r2SCAN meta-GGA predicts that Ge1 Pt3 Sr2 (R-3m) has an electrons per atom (filled shells, Pt 5d) of 9.2, a band centre from the Fermi level (filled shells, Pt 5d) of -3.35 eV, an electrons per atom (filled shells, Ge 4s) of 1.6, a band centre from the Fermi level (filled shells, Ge 4s) of -9.01 eV, an electrons per atom (filled shells, Ge 4p) of 3.2 and a band centre from the Fermi level (filled shells, Ge 4p) of -3.62 eV.
r2SCAN meta-GGA predicts that C1 S3 Ta3 (P2_1/m) has an electrons per atom (filled shells, Ta 5d) of 3.8, an electrons per atom (filled shells, C 2p) of 3.3, a band centre from the Fermi level (filled shells, C 2p) of -5.43 eV, an electrons per atom (filled shells, S 3p) of 4.5 and a band centre from the Fermi level (filled shells, S 3p) of -4.47 eV.